With PET-MAD-S 1.6 (machine-learned potential), we obtain for Al$_{3}$Sc$_{3}$YN$_{7}$ [#160] a conventional cell volume (hexagonal axes) of 438.1 Å³ and a number of atoms in the cell of 42.

Calculations on In$_{4}$SeS$_{3}$ [#8] with LDA yield a conventional cell volume of 416.9 Å³ and a number of formula units Z of 2.

With rMS-RPBEl, we obtain for PtMgLiAs [#216] a conventional cell volume of 246.2 Å³ and a number of atoms in the cell of 16.

Calculations on Ti3Pt4 [I4/mmm] with r2SCAN yield a conventional cell volume of 222.9 Å³ and a number of formula units Z of 2.

With PBEsol, we obtain for AlGeS$_{2}$ [#166] a conventional cell volume (hexagonal axes, 12 atoms) of 232.8 Å³ and a volume per atom of 19.40 Å³.

Calculations on SnTiSrBaO$_{6}$ [#129] with rigid-ion Morse (force field) (remark: doubtful: the cells may differ in a second way, such as a distortion that only some of them made, so their differences needn't come from the stated change) yield a conventional cell volume (Z = 2) of 261.3 Å³.

With r²SCAN-L, we obtain for FeSi-type AlPt a conventional cell volume of 117.7 Å³ and a number of formula units Z of 4.

Calculations on rock-salt TiC with MEAM (force field) yield a conventional cell volume (Z = 4) of 86.35 Å³.

With r²SCAN+rVV10, we obtain for AgInZrSe3 [P21/m] a conventional cell volume (12 atoms) of 298.3 Å³.

Calculations on GaAlSb$_{2}$ [#115] with PBE+D4 yield a conventional cell volume (4 atoms) of 116.2 Å³.

Calculations on NbTa$_{3}$Al$_{4}$O$_{16}$ [#5] with PBEsol yield a conventional cell volume of 484.9 Å³ and a number of atoms in the cell of 48.

With HSE06+D3, we obtain for Bi2Ge3O9 [P63/m] a conventional cell volume (Z = 2) of 410.5 Å³.

With r2SCAN, we obtain for Ga6As2PSb3 [P31m] a conventional cell volume of 303.6 Å³, a number of atoms in the cell of 12 and a volume per atom of 25.30 Å³.

Calculations on AlBN$_{2}$ [#26] with PET-OMAD-S (machine-learned potential) yield a conventional cell volume of 64.36 Å³ and a number of atoms in the cell of 8.

With SevenNet-l3i5 (machine-learned potential), we obtain for ZnAg$_{3}$ [#221] a conventional cell volume (Z = 1) of 68.80 Å³.

Calculations on ZrSiO$_{4}$ [#8] with PBEsol yield a conventional cell volume of 280.9 Å³ and a number of atoms in the cell of 12.

With HSE06, we obtain for CsAuTe [Pmma] a conventional cell volume of 255.0 Å³ and a number of formula units Z of 2.

With SevenNet-0 (machine-learned potential), we obtain for beta-B$_{2}$HfO$_{5}$ a conventional cell volume of 276.8 Å³ and a number of atoms in the cell of 32.

With r2SCAN, we obtain for Ti3MoW2Ge2Si [Amm2] a conventional cell volume of 277.2 Å³ and a number of atoms in the cell of 18.

With PBE, we obtain for TiErGe [#129] a conventional cell volume of 123.9 Å³ and a number of atoms in the cell of 6.

With PBE, we obtain for CrNbTa$_{4}$C$_{4}$ [#12] a conventional cell volume of 249.5 Å³ and a number of atoms in the cell of 20.

With r²SCAN+rVV10, we obtain for Pb2SnF6 [Pnma] a conventional cell volume (Z = 4) of 571.3 Å³.

Calculations on Pt$_{5}$CrV$_{4}$ [#123] with r2SCAN yield a conventional cell volume of 142.3 Å³ and a number of formula units Z of 1.

Calculations on ZnCdMgBi$_{2}$I$_{12}$ [#149] with r2SCAN yield a conventional cell volume (Z = 1) of 688.2 Å³ and a volume per atom of 40.48 Å³.